orthorhombic GaPt2La (space group Pnma) by r2SCAN meta-GGA → V/N 19.8 A^3/atom
GGG (GGG) by optB88-vdW → heat of formation -2.74 eV atom⁻¹
monoclinic Ca4PNBr2 (space group P2/m) by PET-OMAD-S (machine-learned potential) (remark: without LO-TO splitting) → highest Γ-point phonon frequency 365 cm⁻¹
orthorhombic Al2NP (space group Pmn2_1), at 12 gigapascals by r2SCAN meta-GGA → distance from aluminum to the furthest atom in its first coordination sphere 1.946 angstrom, relative volume change -8.097 %
tetragonal MgTl2GeSe4 (space group I-42m) by r2SCAN+rVV10 → Tl 6s orbital occupancy per atom 1.8, centre of gravity of the occupied Tl 6s states with respect to the top of the valence band -4.56 eV, Tl 6p orbital occupancy per atom 1.1, Ge 4s orbital occupancy per atom 1.3, centre of gravity of the occupied Ge 4s states with respect to the top of the valence band -9.54 eV, Ge 4p orbital occupancy per atom 2.3
monoclinic AlGa4In (space group C2/m) by HSE06 hybrid DFT (remark: doubtful) → DOS within ~0.2 eV of EF 0.342 states/eV per atom
Ca2ScRuO6 (space group Fm-3m) by r2SCAN meta-GGA (remark: not the ground state) → softest optical mode frequency at q = 0 (negative if unstable) -223.0 cm⁻¹
HgZnSe (Hg content 74.3%) (space group F-43m), random-alloy phase by HSE06 hybrid DFT → bandgap calculated with spin–orbit coupling (SOC) 0.29 eV, calculated bowing constant of the band gap 0.43 eV
phosgenite-type lead carbonate bromide by r2SCAN meta-GGA → electron effective mass for density of states calculations 0.53 m_0, Nc at 300 K 9.7e+18 cm⁻³, gap to the next-higher conduction band 0.36 eV, effective mass (holes) 1.0 m_0, DOS effective mass m*_DOS (holes) 1.8 m_0, hole effective density of states (Nv) at 300 K 6e+19 cm⁻³
GaSb (gallium(III) antimonide), Si substituting for Sb (Si_Sb) by HSE06 hybrid DFT (remark: shallow levels aren't counted) → energetically favoured charge state throughout the gap -1 e
wolframite-type gallium orthoniobate by r2SCAN meta-GGA → root mean square displacement (RMSD) of Ga along the crystallographic a axis at 298 K 0.065 angstrom, square root of the b-axis mean-square displacement of Ga at 298 K 0.068 angstrom, rms displacement of Ga along c at 298 K 0.061 angstrom, root mean square displacement (RMSD) of Nb along the crystallographic a axis at 298 K 0.061 angstrom, square root of the b-axis mean-square displacement of Nb at 298 K 0.060 angstrom, rms displacement of Nb along c at 298 K 0.056 angstrom
La2Hf2O7(110) on top of Sb2TeSe2(0001) by r2SCAN+rVV10 with HSE06 band edges → valence band offset Ev(La2Hf2O7) − Ev(Sb2TeSe2) -1.65 eV, conduction band offset Ec(La2Hf2O7) − Ec(Sb2TeSe2) 3.76 eV
C10H10CuN2O4 (space group P-1) by r2SCAN+rVV10 → dNN(H–C) 1.08 angstrom, dNN(N–C) 1.16 angstrom, dNN(C–O) 1.26 angstrom, first-neighbor distance r(C–C) 1.38 angstrom, dNN(Cu–O) 1.97 angstrom
Fr2NaInAs2 (space group Ibam) by r2SCAN+rVV10 → Vzz(Fr) -8.41 ×10²¹ V/m², η of the EFG at Fr 0.10, Vzz(Na) 0.96 ×10²¹ V/m², η of the EFG at Na 0.15, magnitude of the Na quadrupole coupling constant 2.41 MHz, highest Na NQR frequency 1.21 MHz
monoclinic TaHfAlO6 (space group P2_1/c) by HSE06 hybrid DFT → calculated bandgap energy 5.02 eV
AlSnO(BO3) (space group Pnma) by r2SCAN meta-GGA → Frohlich coupling strength for holes 2.78, E_bind of the hole polaron 186 meV, m_pol (holes) 2.2 m_0, average energy of the polar longitudinal-optic modes 65 meV